Calculated properties

Compound & Symmetry & Theory & Result \\
\hline
C₁₀H₉CdNO₈ & P-1 & r2SCAN+SOC & SOC-induced valence-band spin splitting 0.00 meV; spin-splitting parameter α of the valence band 0.00 eV Å; CB spin splitting 0.00 meV; conduction band spin splitting parameter α_c 0.00 eV Å \\
Cs₂CaCl₄ & I4/mmm & r2SCAN+SOC & SOC-induced valence-band spin splitting 0.00 meV; spin-splitting parameter α of the valence band 0.00 eV Å; CB spin splitting 0.00 meV; conduction band spin splitting parameter α_c 0.00 eV Å \\
C₈H₆ClNO₂ & P2₁2₁2₁ & r2SCAN+SOC & SOC-induced valence-band spin splitting 0.00 meV; CB spin splitting 0.00 meV \\
AgCuSe & Cm & r2SCAN+SOC & SOC-induced valence-band spin splitting 21 meV; CB spin splitting 4 meV \\
C₆I₂F₄ & P2₁/c & r2SCAN+SOC & SOC-induced valence-band spin splitting 0.00 meV; spin-splitting parameter α of the valence band 0.00 eV Å; CB spin splitting 0.00 meV; conduction band spin splitting parameter α_c 0.00 eV Å \\
KLiHfF₆ & P-31c & r2SCAN+SOC & SOC-induced valence-band spin splitting 0.00 meV; spin-splitting parameter α of the valence band 0.00 eV Å; CB spin splitting 0.00 meV; conduction band spin splitting parameter α_c 0.00 eV Å \\
KLiMgCl₄ & P2₁/m & r2SCAN+SOC & SOC-induced valence-band spin splitting 0.00 meV; spin-splitting parameter α of the valence band 0.00 eV Å; CB spin splitting 0.00 meV; conduction band spin splitting parameter α_c 0.00 eV Å \\
K₂TiOS₂ & C2/c & r2SCAN+SOC & SOC-induced valence-band spin splitting 0.00 meV; spin-splitting parameter α of the valence band 0.00 eV Å; CB spin splitting 0.00 meV; conduction band spin splitting parameter α_c 0.00 eV Å \\
C6H4F8N2P4 & P-1 & r2SCAN+SOC & SOC-induced valence-band spin splitting 0.00 meV; spin-splitting parameter α of the valence band 0.00 eV Å; CB spin splitting 0.00 meV; conduction band spin splitting parameter α_c 0.00 eV Å \\
C₁₅H₉I₂N & P-1 & r2SCAN+SOC & SOC-induced valence-band spin splitting 0.00 meV; spin-splitting parameter α of the valence band 0.00 eV Å; CB spin splitting 0.00 meV; conduction band spin splitting parameter α_c 0.00 eV Å \\
NaTlTiO₃ & C2/c & r2SCAN+SOC & SOC-induced valence-band spin splitting 0.00 meV; spin-splitting parameter α of the valence band 0.00 eV Å; CB spin splitting 0.00 meV; conduction band spin splitting parameter α_c 0.00 eV Å \\
C₁₅H₁₇AuBrN₅ & P-1 & r2SCAN+SOC & SOC-induced valence-band spin splitting 0.00 meV; spin-splitting parameter α of the valence band 0.00 eV Å; CB spin splitting 0.00 meV; conduction band spin splitting parameter α_c 0.00 eV Å \\
C₁₈H₁₀Cl₂N₄O₄ & P-1 & r2SCAN+SOC & SOC-induced valence-band spin splitting 0.00 meV; spin-splitting parameter α of the valence band 0.00 eV Å; CB spin splitting 0.00 meV; conduction band spin splitting parameter α_c 0.00 eV Å \\
LaNCl₃ & P-1 & r2SCAN+SOC & SOC-induced valence-band spin splitting 0.00 meV; spin-splitting parameter α of the valence band 0.00 eV Å; CB spin splitting 0.00 meV; conduction band spin splitting parameter α_c 0.00 eV Å \\
germanium monosulfide & P4/m & r2SCAN+SOC & SOC-induced valence-band spin splitting 0.00 meV; spin-splitting parameter α of the valence band 0.00 eV Å; CB spin splitting 0.00 meV; conduction band spin splitting parameter α_c 0.00 eV Å \\
C₃H₄KN₃OS₃ & P-1 & r2SCAN+SOC & SOC-induced valence-band spin splitting 0.00 meV; spin-splitting parameter α of the valence band 0.00 eV Å; CB spin splitting 0.00 meV; conduction band spin splitting parameter α_c 0.00 eV Å \\